compound  space group  functional  remark  result
BaCa2SbAs  P4mm  r2SCAN and r2SCAN+rVV10  signs depend on the cell's orientation  Pockels tensor component r51 -6.18 pm/V; Pockels tensor component r13 -4.95 pm/V; Pockels tensor component r33 3.11 pm/V
ZnBeSe2  Pna2_1  r2SCAN meta-GGA  signs depend on the cell's orientation  Pockels tensor component r33 1.22 pm/V; Pockels tensor component r23 -0.69 pm/V; Pockels tensor component r42 -0.59 pm/V; Pockels tensor component r51 -0.53 pm/V; Pockels tensor component r13 -0.43 pm/V
BaCa(BO3)F  Cm  r2SCAN meta-GGA  signs depend on the cell's orientation  Pockels tensor component r42 0.38 pm/V; Pockels tensor component r21 -0.30 pm/V; Pockels tensor component r53 0.15 pm/V; Pockels tensor component r11 -0.11 pm/V
Ca2CdAs2  Cmc21  r2SCAN and r2SCAN+rVV10  signs depend on the cell's orientation  Pockels tensor component r33 2.97 pm/V; Pockels tensor component r51 -0.83 pm/V; Pockels tensor component r23 0.71 pm/V; Pockels tensor component r13 0.55 pm/V; Pockels tensor component r42 0.01 pm/V
AlPO4  C2  r2SCAN meta-GGA  signs depend on the cell's orientation  Pockels tensor component r63 0.01 pm/V; Pockels tensor component r52 0.00 pm/V
Cs4Au6S5  P31m  r2SCAN and r2SCAN+rVV10  signs depend on the cell's orientation  Pockels tensor component r33 -2.94 pm/V; Pockels tensor component r13 0.49 pm/V; Pockels tensor component r11 0.12 pm/V; Pockels tensor component r51 -0.11 pm/V
ordered Mg0.2Zn0.8S  P3m1  r2SCAN meta-GGA  signs depend on the cell's orientation  Pockels tensor component r33 1.23 pm/V; Pockels tensor component r13 -0.70 pm/V; Pockels tensor component r51 -0.60 pm/V; Pockels tensor component r22 0.41 pm/V
Mg2HgTe3  Cc  r2SCAN and r2SCAN+rVV10  signs depend on the cell's orientation  Pockels tensor component r42 -3.86 pm/V; Pockels tensor component r13 -3.08 pm/V; Pockels tensor component r31 -0.99 pm/V; Pockels tensor component r53 0.46 pm/V
ZrP2S6  Fdd2  r2SCAN and r2SCAN+rVV10  signs depend on the cell's orientation  Pockels tensor component r23 5.81 pm/V; Pockels tensor component r33 -5.26 pm/V; Pockels tensor component r42 4.86 pm/V; Pockels tensor component r13 2.27 pm/V; Pockels tensor component r51 0.80 pm/V
WO3  P212121  r2SCAN meta-GGA  signs depend on the cell's orientation  Pockels tensor component r63 0.46 pm/V; Pockels tensor component r41 -0.21 pm/V; Pockels tensor component r52 0.05 pm/V
YAl2N3  Cmc21  r2SCAN meta-GGA  signs depend on the cell's orientation  Pockels tensor component r33 1.12 pm/V; Pockels tensor component r13 -0.81 pm/V; Pockels tensor component r23 -0.64 pm/V; Pockels tensor component r51 -0.53 pm/V; Pockels tensor component r42 -0.14 pm/V
BaTi2O5  C2  r2SCAN meta-GGA  signs depend on the cell's orientation  Pockels tensor component r63 -2.55 pm/V; Pockels tensor component r52 -0.26 pm/V
ordered Ta1.8Nb0.2O5  I-4  r2SCAN meta-GGA  signs depend on the cell's orientation  Pockels tensor component r41 0.53 pm/V; Pockels tensor component r63 0.35 pm/V; Pockels tensor component r13 -0.12 pm/V; Pockels tensor component r51 0.05 pm/V
beta-K2Hg3Ge2S8  -  r2SCAN and r2SCAN+rVV10  signs depend on the cell's orientation  Pockels tensor component r32 -0.83 pm/V; Pockels tensor component r22 0.62 pm/V
Ba2Ag2SeSF2  P4mm  r2SCAN meta-GGA  signs depend on the cell's orientation  Pockels tensor component r13 -0.53 pm/V; Pockels tensor component r33 0.30 pm/V; Pockels tensor component r51 -0.10 pm/V
brownmillerite-type Ca2Al2O5  -  r2SCAN meta-GGA  signs depend on the cell's orientation  Pockels tensor component r33 -1.11 pm/V; Pockels tensor component r13 0.42 pm/V; Pockels tensor component r51 0.10 pm/V; Pockels tensor component r23 0.09 pm/V; Pockels tensor component r42 0.05 pm/V